{"compound": "Fe7 Mn6", "space_group": "I4/mmm, No. 139", "method": "r2SCAN", "total magnetic moment [μB/formula unit]": 1.76}
{"compound": "Na1 Se2 Ta1", "space_group": "P6̄m2, No. 187", "method": "r²SCAN+rVV10", "total magnetic moment per formula unit [μ_B]": 0.00}
{"compound": "SrPd", "space_group": "Cmcm", "method": "r2SCAN", "total magnetic moment per formula unit [μ_B]": 0.00}
{"compound": "Np2 S1 Se4", "space_group": "P2₁/m, No. 11", "method": "r2SCAN", "remark": "the magnetic order is undecided", "magnetic moment [μB/formula unit]": 7.04}